DFT results

formula; symmetry; functional; result
V12O19; P2; r2SCAN; "mean surface energy of the equilibrium shape 0.73 J/m²; share of the equilibrium shape on its main form of face 57 %; flatness of the equilibrium shape 2.53; elongation of the equilibrium shape 1.06; sphericity of the equilibrium shape 0.77; formation energy of a 5 nm particle -2.485 eV per atom"
Cs2Ta2Te3S3; C2, no. 5; r2SCAN+rVV10; "mean surface energy of the equilibrium shape 0.22 J/m²; share of the equilibrium shape on its main form of face 17 %; flatness of the equilibrium shape 1.05; elongation of the equilibrium shape 1.23; sphericity of the equilibrium shape 0.94; formation energy of a 5 nm particle -0.967 eV per atom"
HfTi3Sn8O16; C222, no. 21; r2SCAN; "mean surface energy of the equilibrium shape 0.37 J/m²; share of the equilibrium shape on its main form of face 32 %; flatness of the equilibrium shape 1.04; elongation of the equilibrium shape 2.92; sphericity of the equilibrium shape 0.81; formation energy of a 5 nm particle -2.183 eV per atom"
Fe4Ni5Zn; C2/m, no. 12; r2SCAN; "mean surface energy of the equilibrium shape 2.21 J/m²; flatness of the equilibrium shape 1.02; elongation of the equilibrium shape 1.01; sphericity of the equilibrium shape 0.94; formation energy of a 5 nm particle 0.098 eV per atom"
CsNb16Si4Te16; P4/m, no. 83; r2SCAN+rVV10; "mean surface energy of the equilibrium shape 0.19 J/m²; share of the equilibrium shape on its main form of face 77 %; flatness of the equilibrium shape 1; elongation of the equilibrium shape 8.68; sphericity of the equilibrium shape 0.60; formation energy of a 5 nm particle -0.682 eV per atom"
Zr2GaSb3; P-4m2; PBEsol; "mean surface energy of the equilibrium shape 1.16 J/m²; share of the equilibrium shape on its main form of face 27 %; flatness of the equilibrium shape 1.27; elongation of the equilibrium shape 1; sphericity of the equilibrium shape 0.94; formation energy of a 5 nm particle -0.452 eV per atom"
Bi2CdO4; P21/c, no. 14; r2SCAN+rVV10; "mean surface energy of the equilibrium shape 0.70 J/m²; share of the equilibrium shape on its main form of face 34 %; flatness of the equilibrium shape 1.09; elongation of the equilibrium shape 1.25; sphericity of the equilibrium shape 0.92; formation energy of a 5 nm particle -1.212 eV per atom"
chalcopyrite-ordered Ga2SbAs; -; r2SCAN+rVV10; "mean surface energy of the equilibrium shape 0.774 J/m²; share of the equilibrium shape on its main form of face 53 %; flatness of the equilibrium shape 1; elongation of the equilibrium shape 1.03; sphericity of the equilibrium shape 0.94; formation energy of a 5 nm particle -0.151 eV per atom"
CdGaSbTe; R3m, no. 160; PBEsol; "mean surface energy of the equilibrium shape 0.378 J/m²; share of the equilibrium shape on its main form of face 50 %; flatness of the equilibrium shape 1; elongation of the equilibrium shape 1.03; sphericity of the equilibrium shape 0.91; formation energy of a 5 nm particle -0.123 eV per atom"